Simulation summary

Within r²SCAN+rVV10, C30H22Co2N4O10 in P-1, no. 2 is found to have an electron mass (at 7° from b) of 15 m_e.

Within r²SCAN, MgTa3S6 in P6322 is found to have a mean Bader basin volume (Mg) of 5.6 Å³, a mean Bader basin volume (Ta) of 13.1 Å³ and a mean Bader basin volume (S) of 23.7 Å³.

Within MACE-MPA-0 (machine-learned potential), Sc3CuO in P4/mbm is found to have a volume of 16.2 Å³/atom.

Within r²SCAN with HSE06 band edges, Fe on the Sc site (Fe(Sc)) in Ba3Sc4O9 in R-3m, no. 166 (site 6c at 0 0 0.28) (remark: further charges may be stable) is found to have a unpaired electrons (charge +2) of 3, a unpaired electrons (charge +1) of 4, a unpaired electrons (charge 0) of 5 and a unpaired electrons (charge -1) of 4.

Within HSE06, AuAl36B11N48 in P1, no. 1 is found to have a calculated band gap with spin-orbit coupling of 1.29 eV.

Within r²SCAN with HSE06 band edges, interstitial O (O(i)) in cristobalite-type BAsO4 in I-4, no. 82 is found to have a transition level above valence band (0/-1) of 3.87 eV, a transition level below conduction band (0/-1) of 2.99 eV, a transition level above valence band (-1/-2) of 4.90 eV and a transition level below conduction band (-1/-2) of 1.96 eV.

Within r²SCAN+rVV10, Zn3Fe2Al4Te12 in Cm, no. 8 is found to have a formation energy of -0.37 eV/atom.

Within PET-MAD-S 1.6 (machine-learned potential), Sc2InAlN4 in C2/m, no. 12 (-2.4% uniaxial strain along [100], other dimensions held) (remark: without LO-TO splitting) is found to have a highest zone-center phonon frequency of 703 cm-1.

Within r²SCAN+rVV10, ZnSnSbP in I212121, no. 24 is found to have a rms displacement at 298 K (Sb, a) of 0.102 Å, a rms displacement at 298 K (Sb, b) of 0.104 Å, a rms displacement at 298 K (Sb, c) of 0.097 Å, a rms displacement at 298 K (P, a) of 0.097 Å, a rms displacement at 298 K (P, b) of 0.098 Å and a rms displacement at 298 K (P, c) of 0.100 Å.

Within r²SCAN+U, Sr2FeAsO6 in Fm-3m, no. 225 is found to have an energy above hull of 72 meV/atom and a density of 5.86 g/cm³.

Within r²SCAN, GaNbO4 in C2/m, no. 12 is found to have a highest phonon frequency of 1018 cm-1, a highest longitudinal phonon frequency at gamma of 1018 cm-1, a mean phonon frequency of 387 cm-1, a Debye temperature of the mean phonon frequency of 743 K, a widest phonon gap of 0 cm-1 and a zero point energy of 72.0 meV/atom.

Within r²SCAN+rVV10, a random solid solution of AgAl(Te1−xSx)2 (x = 0.375) in I-42d, no. 122 is found to have a mean nearest neighbour distances (Ag–Te) of 2.78 Å, a mean nearest neighbour distances (Ag–S) of 2.59 Å, a mean nearest neighbour distances (Al–Te) of 2.60 Å and a mean nearest neighbour distances (Al–S) of 2.29 Å.